Simulation summary

According to r²SCAN+rVV10 with HSE06 band edges, a Ta2C(01-11)/MgGeAs2(100) Schottky contact (remark: this method failed a lab check: a barrier's change between two metals on one substrate) has an electron injection barrier of 1.07 eV and a hole injection barrier of 0.448 eV.
At the mTASK level, C6H12N2S4 [#2] (pressurized to 2 GPa) shows a calculated electronic band gap of 0.8 eV.
At the r²SCAN level, Ni2CuO4 [#227] shows a local magnetic moment on Cu of -0.46 μB, a local magnetic moment on Ni of 0.82 μB and a local magnetic moment on O of -0.06 μB.
At the r²SCAN shifted to the HSE06 gap level, CdMgP2O7 [#5] shows a lowest photon energy with direct absorption coefficient α_dir ≥ 1 μm⁻¹ of 6.42 eV, a calculated absorption onset relative to the band gap of 0.65 eV, a lowest photon energy with direct absorption coefficient α_dir ≥ 10 μm⁻¹ of 7.50 eV, a direct contribution to the absorption coefficient at 589 nm of 0.00 per μm and a η_max of an ideal 0.5 μm thick solar cell (direct transitions only) of 0.0 %.
According to r²SCAN, AlY4SiO8N [#14] has a heat of formation of -3.4 eV atom⁻¹.
At the r²SCAN + spin-orbit coupling level, ordered LaSe1.75S0.25 [#1] (remark: The undoped crystal's own electrons and holes change the coefficient by 10 μV/K or more up to 10¹⁹ per cm³ at 600 K and up to 10¹⁹ at 900 K, and the second set's often at heavier doping and lower temperature too. Those values hang on the gap, and on giving electrons and holes the same relaxation time. r2SCAN usually makes a gap too narrow) shows a S (undoped, highest-σ direction, 300 K) of 501 uV/K, a S (undoped, highest-σ direction, 600 K) of 315 uV/K, a S (undoped, highest-σ direction, 900 K) of 251 uV/K, a Seebeck coeff. (intrinsic, 2nd most conductive direction, 300 K) of 101 uV/K, a Seebeck coeff. (intrinsic, 2nd most conductive direction, 600 K) of 150 uV/K and a Seebeck coeff. (intrinsic, 2nd most conductive direction, 900 K) of 135 uV/K.
At the PBEsol+DMFT level, Ir3RuLa2(10-10) surface [#194] (4.7 Å thick film) shows a largest paramagnetic-state d-shell local moment at long times of 0.255 μB, a largest unscreened (instantaneous) d-shell local moment of 1.592 μB and a ratio of the quasiparticle effective mass to the band mass of 1.089.
At the HSE06 level, ZnLaPO [#129] shows a calculated electronic band gap of 1.4 eV. In experiments on ZnLaPO (P4/nmm), the band gap is 1.5 eV (approximate).
According to r²SCAN with HSE06 band edges, C on N's site in Ca3BN3 [P4/mmm] (site 2g at 0 0 0.33, in the growth that favours it most) has a defect formation energy with EF halfway between the VBM and CBM of 0.55 eV.
At the r²SCAN+U+rVV10 level, ferric oxychloride [#59] shows a Pugh's ratio B/G of 1.55, a P-wave velocity VP of 4.76 km s⁻¹, a shear-wave speed cs of 2.80 km s⁻¹, a mean sound velocity vm of 3.11 km s⁻¹, a θD of 364 K and a κ_min of 0.89 W/m-K.
According to r²SCAN, sulvanite VCu3S4 [#215] has a static dielectric constant ε0 of 7.
At the r²SCAN level, Na as an interstitial at the interface of SiO2 on Si(001), model with a dimer (1.69×10¹⁴ per cm²) (remark: energies inside the insulator are largely the cost of charging the slab; an idealized interface; this method failed its lab check) shows an energy difference, interstitial in the Si interior minus principal interface site of 2.93 eV, an energy at an interstitial site in the interface with respect to the main interfacial site of 0.00 eV and an interstitial energy in the SiO2 interior with respect to the main interface site of 1.48 eV.
At the r²SCAN level, Si(001) with a C49-TiSi2 overlayer, with S segregation shows an interfacial energy of 1.05 J/m^2.
At the r²SCAN level, InYCa2O [#123] shows an electric field gradient Vzz at Ca of -1.89 ×10²¹ V/m², a ηQ(Ca) of 0.68, a magnitude of the Ca quadrupole coupling constant of 1.86 MHz, a highest nuclear quadrupole resonance frequency of calcium of 0.380 MHz, an electric field gradient Vzz at Y of -2.53 ×10²¹ V/m² and a ηQ(Y) of 0.00.
At the SevenNet-0 (machine-learned potential) level, TlCsGeCl5Br [#44] shows a cell volume per atom of 33 A^3/atom.
According to r²SCAN, Eu3Ge5 [#63] has a shear modulus G of 38.0 GPa, a Young modulus of 91.5 GPa, a ν of 0.20, a density of 7.30 g/cc, a bulk modulus of elasticity of 51.5 GPa and a universal anisotropy index A^U of 0.06.
According to r²SCAN shifted to the HSE06 gap, In4Bi3S10 [#2] has a refractive index at 589 nm at 20° to the c axis of 3.56, a refractive index at 589 nm for light polarized at 14° to b of 3.71 and a n (λ = 589 nm, E nearly ⊥ bc) of 3.83.
According to r²SCAN+U+rVV10, V(C4O4)F·2H2O [#14] has a me* (2° from [100]) of 16 m0.
According to r²SCAN, MgPd5 [Cmmm] has a real dielectric function ε1(633 nm) of -12 and a dielectric loss factor ε″ at 633 nm wavelength of 18.
At the HISS level, TaTi5 [#189] shows a lowest Γ-point phonon frequency excluding acoustic modes (imaginary reported as negative) of 67.85 1/cm.
At the r²SCAN+rVV10 level, Bi3AuPd4Ba2 [#115] shows a mean net atomic charge of Ba from Bader analysis of 1.31 e, a mean net atomic charge of Pd from Bader analysis of -0.53 e, a mean net atomic charge of Au from Bader analysis of -0.51 e and a mean net atomic charge of Bi from Bader analysis of 0.00 e.
At the r²SCAN level, NaAu2Tl [P63/mmc] shows a cell volume per atom of 22 A^3/atom.
At the r²SCAN level, Ir7Ti4Si6 [#229] shows a shear modulus G of 108 GPa, a Young modulus of 280 GPa, a ν of 0.30, a density of 11.6 g/cc, a bulk modulus of elasticity of 236 GPa and a universal anisotropy index A^U of 0.01.
At the r²SCAN+U level, Eu(SCN)2 [C2/c] shows a Curie point of 3.1 K, a mean-field ordering temperature of 4.4 K, a Curie–Weiss θ of 4.4 K, a spin-wave stiffness of 1.3 meV Å² and an Aex of 0.03 pJ/m.
According to r²SCAN+U, Ti3O5F [#2] has a K0 of 180 GPa.
At the r²SCAN level, Zr3C2N [#15] shows an elastic constant C46 of 10.3 GPa.
At the PBEsol level, P substituting for N (4-fold site) in Ba5NbN4F2 [Amm2] (1 in 16) shows a substitution energy of 0.3 eV.
According to r²SCAN, Pd7Ti [#225] (ε_biax = +3% in the (001) plane) has a density of 10.88 g/cc, a nearest-neighbor distance averaged over all atoms of 2.746 Å, a d_min(Ti–first shell) of 2.746 Å, a longest Ti–neighbour distance in the first coordination sphere of 2.843 Å and a lattice strain Δd/d0 of the (001) planes of -4.128 %.
At the r²SCAN+rVV10 level, lead diselenide [#205] shows an electric field gradient Vzz at Pb of 1.65 ×10²¹ V/m², a ηQ(Pb) of 0.00, an electric field gradient Vzz at Se of 50.2 ×10²¹ V/m² and a ηQ(Se) of 0.00.
At the r²SCAN level, Ni14CoTa [#38] shows a Ta spin moment magnitude (with SOC) of 0.17 μB, a Co spin moment magnitude (with SOC) of 1.55 μB and a spin contribution to the total magnetic moment with SOC of 9.60 μB per formula unit.
At the r²SCAN level, Li14P2O3N6 [P-3] (at 600 K) shows a median mean free path Λ of thermal energy carriers of 10 nm, a median vg of heat-carrying phonons of 5.5 km s⁻¹ and a median phonon lifetime (heat-carrying modes) of 1.7 ps.
According to r²SCAN+U, NiAl2TeO6 [C2/c] has a heat of formation of -2.2 eV atom⁻¹.